monoclinic Ag2Cr2PS6 (C2/m, no. 12) was studied in DFT-r2SCAN, where its Vzz(P) equals -1.08 ×10²¹ V/m² and its ηQ(P) equals 0.20.